Task: estimate the r²SCAN result for Li3NdSb2 [P-3m1].
Answer: interband transition threshold 0.93 eV, solar absorptance α_s (opaque) 59 %, visible light transmittance of a 10 nm film 36 %, width of the hyperbolic region 0.00 eV and average interband ε₂ between 800 and 2500 nm 4.7

Q: What does r2SCAN+rVV10 give for Cs2CaYbAs2 [P-4m2]?
A: The interband transition threshold is 0.55 eV, the solar absorptance α_s (opaque) is 77 %, the visible light transmittance of a 10 nm film is 78 %, the width of the hyperbolic region is 0.00 eV and the average interband ε₂ between 800 and 2500 nm is 2.1.

Task: estimate the r²SCAN result for AcAlIO6 [P312].
Answer: interband transition threshold 3.17 eV, solar absorptance α_s (opaque) 87 %, visible light transmittance of a 10 nm film 95 %, width of the hyperbolic region 0.00 eV and average interband ε₂ between 800 and 2500 nm 0.00